DFT results

formula  symmetry  case  method  remark  result
ordered Hg0.6Zn0.4Se  No. 8  -  Stillinger-Weber (force field)  -  VRH shear modulus G 21.81 GPa; modulus of elasticity (Hill average) 58.06 GPa; Poisson's ratio (Voigt–Reuss–Hill average) 0.331; longitudinal wave velocity of the polycrystalline aggregate 3.452 km s⁻¹; polycrystalline transverse sound velocity 1.735 km s⁻¹; ΘD (elastic) 196.0 K
ordered Mg2Hf0.5Zr0.5FeRh4  No. 139  -  SOGGA  doubtful: it includes the strain energy of another functional's geometry  E_mix (ref. Mg2ZrFeRh4 and Mg2HfFeRh4, both P4/mmm) 0.234 meV per atom
BiGa2S4  No. 126  self-trapped electron  r2SCAN  -  self-trapping energy EST 0.34 eV; trap level below the conduction band edge 1.19 eV; lattice deformation energy 0.85 eV
TiNi2Al3  No. 123  -  vdW-DF  -  ΔEf -0.56 eV/atom